{"formula": "(100) B2 TiRu surface", "case": "terminated by Ru over Ti and, on the other side, terminated by Ti over Ru", "xc": "DFT (r2SCAN)", "average surface energy [J m-2]": 3.20, "average tensile surface stress (τ11 + τ22)/2 [N/m]": 2.0}
{"formula": "(10-10) α-IrSn4 surface", "case": "terminated by 2 Sn over Sn and, on the other side, terminated by Sn over Ir", "xc": "DFT (r2SCAN)", "average surface energy [J m-2]": 0.90, "average tensile surface stress (τ11 + τ22)/2 [N/m]": 0.6}
{"formula": "(100) TlTi5Se8 surface", "sg": "C2/m, monoclinic", "case": "terminated by Se over Ti and, on the other side, terminated by Se over TlTi", "xc": "DFT (r2SCAN)", "average surface energy [J m-2]": 0.58, "average tensile surface stress (τ11 + τ22)/2 [N/m]": 0.1}
{"formula": "(001) NdRhSi3 surface", "sg": "I4mm, tetragonal", "case": "terminated by Nd over Si and, on the other side, terminated by Rh over 2 Si", "xc": "DFT (r2SCAN)", "average surface energy [J m-2]": 1.71, "average tensile surface stress (τ11 + τ22)/2 [N/m]": 0.9}
{"formula": "(10-11) CaZn5 surface", "sg": "P6/mmm, hexagonal", "case": "terminated by a half-occupied layer of Zn over Zn and Zn and, on the other side, terminated by a half-occupied layer of Zn over CaZn2", "xc": "DFT (r2SCAN)", "average surface energy [J m-2]": 1.14, "average tensile surface stress (τ11 + τ22)/2 [N/m]": 1.0}
{"formula": "LaFe4Al8", "sg": "I4/mmm", "case": "(100) surface, ending in Al over Al and 4 Fe and, on the other side, ending in LaAl4 over Al", "xc": "DFT (r2SCAN)", "average surface energy [J m-2]": 1.52, "average tensile surface stress (τ11 + τ22)/2 [N/m]": 1.3}
{"formula": "Bi2CoTiO6", "sg": "R3", "case": "(10-14) surface, ending in O over 2 O", "xc": "r2SCAN+U", "average surface energy [J m-2]": 0.88, "average tensile surface stress (τ11 + τ22)/2 [N/m]": 0.2}
{"formula": "(100) Al3TiN4 surface", "sg": "Pm-3m, cubic", "case": "terminated by AlTiN2 over Al2N2 and, on the other side, terminated by Al2N2 over AlTiN2", "xc": "DFT (r2SCAN)", "average surface energy [J m-2]": 1.48, "average tensile surface stress (τ11 + τ22)/2 [N/m]": 5.4}
{"formula": "(100) half-Heusler ThPtSn surface", "case": "terminated by Pt over ThSn and, on the other side, terminated by ThSn over Pt", "xc": "DFT (r2SCAN)", "average surface energy [J m-2]": 1.36, "average tensile surface stress (τ11 + τ22)/2 [N/m]": 0.4}
{"formula": "(111) Ba2NiOsO6 surface", "sg": "Fm-3m, cubic", "case": "terminated by BaO3 over Os and, on the other side, terminated by Ni over BaO3", "xc": "DFT (r2SCAN)", "average surface energy [J m-2]": 0.94, "average tensile surface stress (τ11 + τ22)/2 [N/m]": -1.0}
{"formula": "(001) CaCo2GeSi surface", "sg": "I4mm, tetragonal", "case": "terminated by a half-occupied layer of Ca over Si and, on the other side, terminated by a half-occupied layer of Ca over Ge", "xc": "DFT (r2SCAN)", "average surface energy [J m-2]": 1.32, "average tensile surface stress (τ11 + τ22)/2 [N/m]": 0.7}
{"formula": "(001) RuSbTe surface", "sg": "P21, monoclinic", "case": "terminated by Sb over Te and, on the other side, terminated by Te over Sb", "xc": "DFT (r2SCAN)", "average surface energy [J m-2]": 0.98, "average tensile surface stress (τ11 + τ22)/2 [N/m]": -0.4}
{"formula": "Zr3O", "sg": "R-3c", "case": "(11-23) surface, ending in O over 3 Zr and, on the other side, ending in 3 Zr over O", "xc": "DFT (r2SCAN)", "average surface energy [J m-2]": 1.82, "average tensile surface stress (τ11 + τ22)/2 [N/m]": 1.9}
{"formula": "(011) Rh3PtGe4 surface", "sg": "Pm, monoclinic", "case": "terminated by 2 Ge over 2 Rh and, on the other side, terminated by 2 Ge over RhPt", "xc": "DFT (r2SCAN)", "average surface energy [J m-2]": 1.35, "average tensile surface stress (τ11 + τ22)/2 [N/m]": -0.5}